According to r2SCAN+U, CrTi2F9 (C2, #5) has a size of the Ti NMR quadrupolar coupling C_Q of 41.8 MHz and a position of the highest-frequency peak in the titanium NQR spectrum of 8.89 MHz.
At the r2SCAN+U level, BaYCuCoO5 (P4mm, #99) shows a size of the Co NMR quadrupolar coupling C_Q of 189 MHz and a position of the highest-frequency peak in the cobalt NQR spectrum of 40.5 MHz.
At the r2SCAN meta-GGA level, CuGeAs2 (I-42d) shows a size of the Ge NMR quadrupolar coupling C_Q of 1.44 MHz, a position of the highest-frequency peak in the germanium NQR spectrum of 0.241 MHz, a V_zz at the As nucleus of -13.4 ×10²¹ V/m², a η of the EFG at As of 0.83, a size of the As NMR quadrupolar coupling C_Q of 101 MHz and a position of the highest-frequency peak in the arsenic NQR spectrum of 56.0 MHz.
According to r2SCAN+U, NaVF4 (P2_1/c, #14) has a size of the V NMR quadrupolar coupling C_Q of 11.4 MHz and a position of the highest-frequency peak in the vanadium NQR spectrum of 2.44 MHz.
At the r2SCAN meta-GGA level, CsNaHgF6 (P312, #149) shows a size of the Na NMR quadrupolar coupling C_Q of 1.41 MHz, a position of the highest-frequency peak in the sodium NQR spectrum of 0.705 MHz, a V_zz at the F nucleus of 20.4 ×10²¹ V/m² and a η of the EFG at F of 0.06.
According to r2SCAN meta-GGA, Tb5Ge3B (P6_3/mcm, #193) has a size of the B NMR quadrupolar coupling C_Q of 0.571 MHz and a position of the highest-frequency peak in the boron NQR spectrum of 0.285 MHz.
According to r2SCAN+rVV10, Ba4Bi2S (C2/m) has a size of the S NMR quadrupolar coupling C_Q of 3.43 MHz and a position of the highest-frequency peak in the sulfur NQR spectrum of 1.73 MHz.
According to r2SCAN meta-GGA, Pd3Zn2In2 (C2/m, #12) has a size of the In NMR quadrupolar coupling C_Q of 186 MHz and a position of the highest-frequency peak in the indium NQR spectrum of 30.9 MHz.
According to r2SCAN meta-GGA, CoRh4Ge2 (R-3m, #166) has a size of the Ge NMR quadrupolar coupling C_Q of 3.20 MHz and a position of the highest-frequency peak in the germanium NQR spectrum of 0.533 MHz.
According to r2SCAN meta-GGA, YSnGe (Cmcm, #63) has a size of the Ge NMR quadrupolar coupling C_Q of 50.4 MHz and a position of the highest-frequency peak in the germanium NQR spectrum of 8.15 MHz.
At the r2SCAN+U level, K2MoF6 (P-3m1, #164) shows a size of the Mo NMR quadrupolar coupling C_Q of 10.7 MHz, a position of the highest-frequency peak in the molybdenum NQR spectrum of 3.21 MHz, a V_zz at the F nucleus of 7.36 ×10²¹ V/m² and a η of the EFG at F of 0.34.
At the r2SCAN meta-GGA level, Ba2Sr4Ca3 (Fmmm, #69) shows a size of the Sr NMR quadrupolar coupling C_Q of 12.3 MHz and a position of the highest-frequency peak in the strontium NQR spectrum of 2.02 MHz.